Computed values

Within r2SCAN-L, ordered RbI1.75Cl0.25 (Amm2) is found to have a mean electron effective mass of 1.09 electron masses.